First-principles data

LiB13C2 [Imma], Li vacancy, in the growth limit that most favours this defect by r2SCAN with HSE06 band edges => ΔHf (EF = E_VBM + Eg/2) -0.43 eV
AgCu7O4 [C2/m] by DFT-HSE06 => calculated band-gap energy 1.82 eV
Ac2SiO7C [P-1] by DFT-r2SCAN => closest C–O contact distance 1.28 Å, closest Si–O contact distance 1.62 Å, closest Ac–O contact distance 2.53 Å
glassy Si–N–O (36.4 at.% Si, 18.2 at.% N and 45.5 at.% O), Ni interstitial by DFT-HSE06 (remark: this method missed its lab check in oxides; a learned potential made the glass; HSE06 spreads holes too much in silica; often inside a band) => site-to-site standard deviation of the vertical transition level (+1 → +2) relative to the valence band maximum 0.36 eV
sulvanite NbCu3Se4 [P-43m] by DFT-r2SCAN => elastic stiffness constant C11 82.6 GPa, elastic stiffness constant C12 16.2 GPa, elastic stiffness constant C44 20.5 GPa
Cu2RuAl3Co2 [I4mm] by DFT-r2SCAN => DOS within ~0.4 eV of EF 0.527 states/eV per atom, spin polarization near the Fermi level -32.80 %, max. Γ phonon freq. (computed cell) 356.6 1/cm, max. atomic spin moment ms 1.476 Bohr magnetons
MnBe2F6 [C2/c] by r2SCAN + spin-orbit coupling => magnetocrystalline anisotropy K 0.038 MJ/m³, magnetic anisotropy energy (MAE) 0.025 meV per magnetic atom, spin magnetization 0.55 T
MnCu5Se4 [Imma], (011) facet by DFT-r2SCAN => work function Φ 5.27 eV
Rb6OBr4 [R-3c], free carriers (electrons) by HSE06 + spin-orbit coupling => thermoelectric power (TEP) at 900 K with doping of 1e+18 per cubic centimetre -514 μV K⁻¹, thermoelectric power (TEP) at 900 K with doping of 1e+19 per cubic centimetre -318 μV K⁻¹, thermoelectric power (TEP) at 900 K with doping of 1e+20 per cubic centimetre -140 μV K⁻¹
SnIn2ZnAs4 [I-42m], free carriers (electrons) by r2SCAN + spin-orbit coupling (remark: The undoped crystal's own electrons and holes change the coefficient by 10 μV/K or more up to 10¹⁸ per cm³ at 600 K and up to 10¹⁸ at 900 K, and the second set's often at heavier doping and lower temperature too. Those values hang on the gap, and on giving electrons and holes the same relaxation time. r2SCAN usually makes a gap too narrow. HSE06 gives these bands a gap of 0.49 eV) => max. power factor/τ (Seebeck magnitude ≥ 100 μV/K, T = 600 K) 1.5 ×10¹⁰ W/(m K² s), max. power factor/τ (Seebeck magnitude ≥ 100 μV/K, T = 900 K) 3.4 ×10¹⁰ W/(m K² s)
C4H8N2O3 [P2_1] by r2SCAN+rVV10 shifted to the HSE06 gap => direct-transition absorption onset at α = 1 × 10⁴ cm⁻¹ 6.15 eV, calculated excess of the optical onset over the energy gap 0.18 eV, direct-transition absorption onset at α = 10 × 10⁴ cm⁻¹ 6.72 eV, linear absorption coefficient (direct transitions, 589 nm) 0.00 per μm, ideal solar conversion efficiency of a 0.5 micron thick PV cell without phonon-assisted absorption 0.0 %
PbV4C2As [P-6m2], with the lattice vectors of V4GaC2As by DFT (LDA) => DOS within ~0.2 eV of EF 0.612 states/eV per atom
Ga2TaGe2 [P4_2/m] by DFT-r2SCAN => heat of formation 0.07 eV/atom
GaZnZr [P6_3/mmc] by DFT-r2SCAN => magnitude of the Zn quadrupole coupling constant 10.1 MHz, highest nuclear quadrupole resonance frequency of zinc 3.04 MHz, main component Vzz of the EFG tensor at Ga 4.57 ×10²¹ V/m², quadrupole asymmetry parameter for gallium 0.00, magnitude of the Ga quadrupole coupling constant 18.9 MHz, highest nuclear quadrupole resonance frequency of gallium 9.44 MHz
Zn3AgY [Cmcm] by DFT-r2SCAN => DOS at the Fermi level 0.55 per eV per atom
Ag2SrSiSe2S2 [C2] by DFT-r2SCAN => dimensionless Fröhlich coupling strength for electrons 1.21, polaron binding energy E_pol (electron) 25 meV, m*_pol (electron) 0.31 m0, Frohlich coupling strength for holes 1.51, Eb (hole polaron) 31 meV, hole-polaron mass m_pol 0.52 m0
W2BiErO9 [Pnma] by DFT-HSE06 (remark: 4f levels left out) => calculated band-gap energy 4.23 eV
SrIrGa [P4/nmm] by DFT-r2SCAN => DOS at the Fermi level 0.12 per eV per atom
Cs3Ag2PbBr9 [P-3m1] by r2SCAN+rVV10 => position of the reflectivity dip 460 nm, reflectance R(λ_dip) 5 %
Sn2MnPbCl8 [P-1] by r2SCAN+U+rVV10 => electron effective mass me* at 10° to [111] 0.93 m0, electron effective mass me* at 2° to [01−1] 2.0 m0, electron effective mass me* at 27° to [1−10] 3.4 m0
CdMg2Se2Te [Cmc2_1], -3% axial strain in the [100] direction by DFT-PBEsol => mean atomic volume 28.5 A^3/atom
CoSn2 contact to AlN(000-1) by r2SCAN with HSE06 band edges (remark: this method failed its lab check) => n-type barrier height 3.63 eV, p-type barrier height 1.97 eV
La0.6Y0.4O0.91N0.39/GaN gate stack by DFT-r2SCAN (remark: a learned potential made the glass) => density of the dielectric 5.330 g/cm^3, high-frequency dielectric constant of the insulator 4.682
wurtzite AlAs [P63mc], V on Al's site by r2SCAN with HSE06 band edges => E_ZPL (hole capture, initial charge -1) 1.71 eV, reorganization energy for hole capture by the q = -1 defect 0.16 eV, average phonon energy for hole capture in charge state -1 30 meV, Huang–Rhys factor (lower bound) for hole capture in the -1 charge state 5.4, ΔEb (classical, nonradiative hole capture, q = -1) 3.66 eV, luminescence band maximum for radiative capture of a hole by the defect with charge -1 1.54 eV